Computed values

We ran r2SCAN+rVV10 on Ag₂ZnGeTe₄ in Pc, No. 7 and found that its E_f is -0.18 eV/atom.
We ran MACE-MPA-0 (machine-learned potential) on Ca₄Ag₂ZnGa in R3̄m, No. 166 and found that its E_f is -0.33 eV/atom.
When Ga₂SnBi₂ in P4/mbm, No. 127 is calculated with r2SCAN+rVV10, the average net Bader charge per Ga atom is 0.08 e, the average net Bader charge per Sn atom is 0.12 e and the average net Bader charge per Bi atom is -0.14 e.
When ZrMo₂SiC₄ in P3m1, No. 156 (+1% isotropic strain within the (101̄0) plane) is calculated with TPSS, the N(E) within ~0.2 eV of EF is 0.336 states/eV per atom.
When Y₅ZrRu₆ in Immm, No. 71 is calculated with r2SCAN meta-GGA, the interband contribution to ε2 at 0.5 eV is 29, the interband contribution to ε2 at 0.75 eV is 12, the interband contribution to ε2 at 1 eV is 6.0, the interband contribution to ε2 at 1.25 eV is 9.2, the interband contribution to ε2 at 1.5 eV is 9.9 and the interband contribution to ε2 at 2 eV is 14.
When MgRh₆Ge₃P in P6̄m2, No. 187 is calculated with r2SCAN meta-GGA, the interband contribution to ε2 at 3 eV is 14 and the interband contribution to ε2 at 5 eV is 9.7.
We ran r2SCAN meta-GGA on Co2ZnB in C2/m and found that its atomic volume is 9.9 Å3/atom.
We ran r2SCAN meta-GGA on D019 MoRh3 in P63/mmc and found that its volumetric mass density is 12.00 g cm⁻³, its E_compound − E_competing phases is -45 meV atom⁻¹, its cohesive energy (E_coh) is 5.75 eV/atom and its electronic DOS g(EF) is 0.84 per eV per atom.
We ran r2SCAN+rVV10 shifted to the HSE06 gap on Cs₂NaLiTe₂ in P4̄m2, No. 115 and found that its no(589 nm) is 2.22 and its index of refraction along c at a wavelength of 589 nm is 2.21.
When Zr4RuRh in P4/mmm is calculated with r2SCAN meta-GGA, the volumetric mass density is 8.228 g cm⁻³, the ⟨dNN⟩ is 2.839 Å, the lattice constant a is 3.296 Å, the lattice parameter c is 10.57 Å and the ⟨dNN⟩ (Rh site, 8-fold coordination) is 2.845 Å.
When CaCrF₆ in Fm3̄m, No. 225 is calculated with r2SCAN+U, the magnetic polarization J is 0.17 T.
We ran r2SCAN meta-GGA on HfRh₂IrB in P4/mmm, No. 123 (remark: metallic, and in good metals electrons carry most of the heat) and found that its K/μ is 2.25, its longitudinal wave velocity is 5.39 km s⁻¹, its transverse speed of sound is 2.84 km s⁻¹, its Debye sound velocity vD is 3.18 km s⁻¹, its Debye temperature θD is 394 K and its minimum lattice thermal conductivity κ_min is 1.1 W/mK.